DFT results

| Compound | Symmetry | Functional | Smallest vertical gap relative to the band gap Eg, both from DD-r2SCANH [eV] |
|---|---|---|---|
| BiYBa2O6 | R-3, No. 148 | DD-r2SCANH with spin-orbit coupling | 0.00 |
| Y3Ge6N11 | P4bm, No. 100 | DD-r2SCANH with spin-orbit coupling | 0.12 |
| FeAsTe | P21/c | DD-r2SCANH with spin-orbit coupling | 0.00 |
| orthorhombic zinc germanium dinitride | - | DD-r2SCANH with spin-orbit coupling | 0.00 |
| Li3Cu(C6H4O3N)4·4H2O | P1 | DD-r2SCANH with spin-orbit coupling | 0.02 |